Simulation summary

Task: estimate the r²SCAN+rVV10 result for Cs3SbS2F4 [Cm].
Answer: unit-cell volume (Z = 4) 1101 Å³

Q: What does r²SCAN+rVV10 give for RhIBr2 [#12]?
A: The cell volume is 448.5 Å³ and the number of formula units Z is 4.

Task: estimate the r²SCAN+rVV10 result for Pd4Cu5Al [R-3m].
Answer: unit cell volume (hexagonal axes, Z = 3) 386.4 Å³ and volume per atom 12.88 Å³

Task: estimate the r²SCAN+D4 result for alpha-TiNBr.
Answer: unit-cell volume (6 atoms) 110.7 Å³